First-principles data

orthorhombic Zr2Mn3Ru (Cmcm) was studied in r2SCAN, where its net magnetic moment μ equals 0.00 μB per atom.
monoclinic V2O5 (Cc) was studied in r2SCAN+D4, where its net magnetic moment μ equals 0.00 μB per atom.
The (100) surface of MoCo3Ni4 (I4/mmm) (8.7 Å film) was studied in r2SCAN, where its net magnetic moment μ equals 0.96 μB per atom.
Within r2SCAN, hexagonal LiPdBi (P63/mmc) is found to have a net magnetic moment μ of 0.00 μB per atom.
SrAg2NpCl8 (P-1) was studied in r2SCAN+rVV10, where its net magnetic moment μ equals 0.25 μB per atom.
Within r2SCAN, tetragonal Sc2ZrZn5 (I4/mmm) is found to have a net magnetic moment μ of 0.07 μB per atom.
Within r2SCAN, trigonal HfTi5C4N2 (P3m1) is found to have a net magnetic moment μ of 0.00 μB per atom.
Within r2SCAN, orthorhombic Na3HfF8 (Cmcm) is found to have a net magnetic moment μ of 0.00 μB per atom.
triclinic Zr15VO32 (P1) was studied in r2SCAN (remark: the magnetic order is undecided), where its net magnetic moment μ equals 0.02 μB per atom.
Within r2SCAN+U, monoclinic AcFe2RhO6(O2) (P2/m) is found to have a net magnetic moment μ of 0.00 μB per atom.
cubic ordered Zr0.5Ti0.5W2 (F-43m) was studied in r2SCAN, where its net magnetic moment μ equals 0.00 μB per atom.
Within r2SCAN, Ca2Nb3O8 (C2/m) is found to have a net magnetic moment μ of 0.00 μB per atom.